First-principles data

- Ca2TlNaI6 in R3, no. 146: r²SCAN+rVV10 calculated E_g 3.82 eV
- GaIn2Na3O6 in C2/m, no. 12: HSE06 hybrid DFT calculated E_g 3.80 eV
- C9H27Si3Sn in R32, no. 155: HSE06 hybrid DFT calculated E_g 4.64 eV
- Ba3CaRhO6 in R-3c: HSE06 hybrid DFT calculated E_g 1.52 eV
- YScBrCl2 in C2/m: HSE06 hybrid DFT calculated E_g 1.14 eV
- Mg2RbCs3Cl8 in P-3m1, no. 164: r²SCAN+rVV10 calculated E_g 5.56 eV
- LiCdPS4 in I-4, on the lattice of LiCdPSe4: mBJ calculated E_g 3.86 eV
- C7H5Br2NO2 in P-1, no. 2, uniaxial strain ∥ [001]: -3%: MN12-SX calculated E_g 3.74 eV
- VMg2I6 in P-31m, no. 162: HSE06 hybrid DFT calculated E_g 3.96 eV
- Ir2BiO6 in P-31m, (11-20) surface, 10.6 Å film: HISS (remark: not the ground state; doubtful) calculated E_g 0.79 eV
- Au5Ca in F-43m, no. 216: HSE12s calculated E_g 0.00 eV; vs experiment: band gap = 0 eV (AuBe5 type, a metal, no gap)
- Al2CrV3C2 in P3m1, no. 156: DFT (PBEsol) calculated E_g 0.00 eV
- ZnHgPb3S5 in R3m, no. 160: GW (G0W0@r²SCAN) calculated E_g 1.01 eV
- PbTe2 in I4/mcm, no. 140: r²SCAN+rVV10 calculated E_g 0.00 eV
- In6Rh5La7Ge3 in P-6, no. 174: r2SCAN meta-GGA calculated E_g 0.00 eV
- AlWO4 in C2/m: HSE06 hybrid DFT calculated E_g 2.33 eV